Within r²SCAN+D4, Bi₃SbS₆ in P2₁/m is found to have a cell volume V of 502.6 Å³, a number of formula units Z of 2 and a volume per atom of 25.13 Å³. Within PET-MAD-S 1.6 (machine-learned potential), In in Pm3̄m is found to have a unit cell volume (1 atom) of 27.65 Å³. AgCuIn2 in Pmm2 was studied in PBEsol, where its conventional cell volume equals 74.59 Å³ and its number of atoms in the cell equals 4. Within rigid-ion Morse (force field), BaAl₂SnO₆ in Imm2 is found to have a cell volume V (Z = 2) of 221.2 Å³. Within SevenNet-l3i5 (machine-learned potential), WC-type NbN in P6̄m2 is found to have a volume of the unit cell of 22.22 Å³ and a number of formula units Z of 1. alpha′-CoFe was studied in revTPSS, where its conventional cell volume equals 22.13 Å³, its number of atoms in the cell equals 2 and its volume per atom equals 11.07 Å³. GeSi₃ in P3m1 was studied in Tersoff (force field), where its unit-cell volume equals 247.7 Å³ and its number of formula units Z equals 3. Zn5Te3Se2 in C2 was studied in PBEsol, where its unit cell volume (20 atoms) equals 511.2 Å³. Si₄GeSn₃ in P2 was studied in PBE, where its conventional cell volume equals 209.8 Å³ and its number of formula units Z equals 1. Within PBEsol, Sc₂RhCoGa₄ in Amm2 is found to have a cell volume (16 atoms) of 252.7 Å³. GeSi₄C₅ in R3m was studied in PBEsol, where its unit cell volume (hexagonal axes) equals 319.5 Å³ and its number of formula units Z equals 3. Ti6GaN in R-3 was studied in vdW-DF3-opt1, where its unit cell volume (hexagonal axes) equals 355.7 Å³, its number of formula units Z equals 3 and its volume per atom equals 14.82 Å³. Within PBE, HgS in P63mc is found to have a unit cell volume of 216.2 Å³ and a number of atoms in the cell of 8. Co₄Pd₃Pt₃Ni₂ in P1 was studied in EAM (force field), where its cell volume (Z = 1) equals 155.4 Å³. Al2TiTe5 in P-1 was studied in r²SCAN+rVV10, where its cell volume (Z = 8) equals 2057 Å³ and its volume per atom equals 32.14 Å³. Within PBEsol, CsRbKSb in F4̄3m is found to have a unit cell volume (Z = 4) of 646.1 Å³. Within PBEsol+D3(BJ), Ag2S in Fm-3m is found to have a cell volume of 220.5 Å³ and a number of formula units Z of 4. Ba4Bi2O in I4mm was studied in r2SCAN, where its unit cell volume (14 atoms) equals 530.0 Å³. Within vdW-DF3-opt2, CsB₃O₅ in P2₁2₁2₁ is found to have a volume of the conventional unit cell (36 atoms) of 479.2 Å³. wurtzite BeO was studied in PBEsol, where its unit-cell volume (Z = 2) equals 27.55 Å³ and its volume per atom equals 6.887 Å³. Pb₂SnTiO₆ in Fm3̄m was studied in PBEsol, where its unit cell volume equals 511.3 Å³, its number of atoms in the cell equals 40 and its volume per atom equals 12.78 Å³. Within r²SCAN+U+rVV10, Cu₁₁O₁₂ in C2/m is found to have a unit cell volume of 485.8 Å³ and a number of atoms in the cell of 46. Within rev-vdW-DF2, BiAsOS₂ in P4/nmm is found to have a unit cell volume of 191.4 Å³ and a number of formula units Z of 2. TiAl3-type InPd₃ in I4/mmm was studied in r2SCAN, where its unit cell volume (Z = 2) equals 127.9 Å³.